Computed values

Task: estimate the PBEsol+DMFT result for La₂NiC₂ in I4/mmm.
Answer: Sommerfeld coefficient 14.355 mJ/(mol K²)

Q: What does r2SCAN give for K₄CePa₃O₁₂ in Im-3m?
A: The E_hull is 49 meV atom⁻¹, the cohesive energy (E_coh) is 6.19 eV per atom, the DOS(EF) is 0.41 per eV per atom, the bare electronic specific heat coefficient γ is 19.2 mJ/(mol K²), the crystallographic density Dx is 5.92 g/cm^3 and the E_form (SOC) is -3.195 eV per atom.

Task: estimate the r²SCAN+U result for Ni6O7 in P-1.
Answer: entropy of lattice vibrations at 50 K 6 J/(mol K), entropy of lattice vibrations at 100 K 40 J/(mol K), entropy of lattice vibrations at 200 K 138 J/(mol K), entropy of lattice vibrations at 298 K 229 J/(mol K), entropy of lattice vibrations at 600 K 426 J/(mol K) and entropy of lattice vibrations at 1000 K 585 J/(mol K)

Task: estimate the r²SCAN+rVV10, harmonic result for Bi₂MnTe₄ (manganese bismuth telluride) in R-3m.
Answer: upper-to-lower edge frequency ratio of the lowest phonon band gap (r2SCAN, 1 if no gap) 1, r2SCAN ZPE 16.6 meV atom⁻¹ and r²SCAN-calculated S_vib at 298 K 338.8 J/(mol K)